We ran r2SCAN on a (10-1)-oriented surface of AlBaF6Li [P21/c, No. 14] (remark: perhaps lowered by a distortion) and found that its surface energy σ is 0.6 J/m2.
When the Ge(111)–ZrSi2 interface is calculated with r2SCAN, the interfacial energy γ is 0.725 J/m2.